Simulation summary

Al(OH)2At·2H2O (C2/c) | r2SCAN+rVV10 | E_hull: 0.0 meV per atom | density: 3.49 g/cm3 | E_form (SOC): -1.391 eV atom⁻¹